{"compound": "melt-quenched amorphous Ge36Sb32Te32", "method": "r²SCAN+rVV10", "remark": "a learned potential made the glass; its conductivities tend to be high", "Cahill-Pohl minimum thermal conductivity at 300 K [W/mK]": 0.32, "κ_min (Cahill-Pohl, high-T limit) [W/mK]": 0.32, "longitudinal acoustic velocity [km s⁻¹]": 2.70, "shear wave velocity [km s⁻¹]": 1.52}
{"compound": "cadmium vanadium fluoride CdVF6", "space_group": "#2", "method": "r²SCAN+U", "bulk elastic modulus [GPa]": 20}
{"compound": "intermetallic Fe13Ga3", "space_group": "#38", "method": "DFT (r2SCAN)", "net magnetic moment μ [μB/atom]": 2.1}
{"compound": "R-3c Zr3O(0001) on Pmmn Cu3Al(001)", "method": "r²SCAN+rVV10", "work of separation [J m⁻²]": 3.65, "shortest distance across the interface [Å]": 2.52, "work function of Zr3O minus that of Cu3Al [eV]": -0.50}
{"compound": "copper zinc fluoride Cu2ZnF8", "space_group": "#14", "method": "DFT (r2SCAN)", "RMS atomic displacement (Cu, a axis, 298 K) [Å]": 0.097, "RMS atomic displacement (Cu, b axis, 298 K) [Å]": 0.110, "root mean square atomic displacement (Cu, ∥ c, 298 K) [Å]": 0.095, "RMS atomic displacement (Zn, a axis, 298 K) [Å]": 0.095, "RMS atomic displacement (Zn, b axis, 298 K) [Å]": 0.122, "root mean square atomic displacement (Zn, ∥ c, 298 K) [Å]": 0.092}
{"compound": "LiCoTe", "space_group": "F-43m", "method": "DFT (r2SCAN)", "heat of formation [eV/atom]": -0.3}
{"compound": "barium strontium fluoride BaSr3F8", "space_group": "#221", "system": "O substituting for F (O(F))", "method": "r²SCAN with HSE06 band edges", "zero-phonon energy for hole capture at a centre of charge -1 [eV]": 4.39, "Franck–Condon relaxation energy on hole trapping by the -1 charge state [eV]": 1.43, "avg. phonon energy (h⁺ capture at q = -1) [meV]": 32, "Huang–Rhys factor S (lower bound, hole capture, q = -1)": 44.3, "luminescence band maximum for radiative capture of a hole by the defect with charge -1 [eV]": 2.96}
{"compound": "lead bismuth vanadium oxide Pb2BiVO6", "space_group": "#62", "method": "DFT (r2SCAN)", "magnitude of the V quadrupole coupling constant [MHz]": 4.20, "highest nuclear quadrupole resonance frequency of vanadium [MHz]": 0.882}